Calculated properties

PBEsol+DMFT predicts that RuIr (I4₁/amd) has an electronic specific-heat coefficient γ of 4.528 mJ/(mol K²).
PBEsol+DMFT predicts that CoCu₂Ru₂ (Immm) (at the lattice parameters of Ru₂Rh₂Co) has an electronic specific-heat coefficient γ of 31.750 mJ/(mol K²).
PBEsol+DMFT gives Y3Pd2Mg (P4/mmm) an electronic specific-heat coefficient γ of 11.790 mJ/(mol K²).
PBEsol+DMFT gives ordered NiWSi₁.₅Ge₀.₅ (P4mm) (+1.5% shear, axes [100] and [001]) an electronic specific-heat coefficient γ of 7.244 mJ/(mol K²).
PBEsol+DMFT gives Al₃Cu₅Ru₄ (P3m1) an electronic specific-heat coefficient γ of 23.29 mJ/(mol K²).
PBEsol+DMFT predicts that the ordered Zr₀.₅Ti₀.₅As (11-20) surface (R3m) (5.5 Å thick film) has an electronic specific-heat coefficient γ of 3.646 mJ/(mol K²).
PBEsol+DMFT predicts that MgVGe (P4/nmm) (at 4 GPa) has an electronic specific-heat coefficient γ of 4.263 mJ/(mol K²).
PBEsol+DMFT gives rhodium monoboride (RhB) (P-6m2) an electronic specific-heat coefficient γ of 2.024 mJ/(mol K²).
PBEsol+DMFT gives Al₃Co₆Y₂B (P-6m2) an electronic specific-heat coefficient γ of 38.58 mJ/(mol K²).
PBEsol+DMFT predicts that FeMnS₂ (P-4m2) ((001) plane strained biaxially by -1.5%, remaining dimensions unchanged) (remark: not the ground state) has an electronic specific-heat coefficient γ of 39.796 mJ/(mol K²).
PBEsol+DMFT predicts that FeAuBi4 (P2/m) has an electronic specific-heat coefficient γ of 29.184 mJ/(mol K²).
PBEsol+DMFT gives Pt4Co4Ga (I4/mmm) an electronic specific-heat coefficient γ of 156.78 mJ/(mol K²).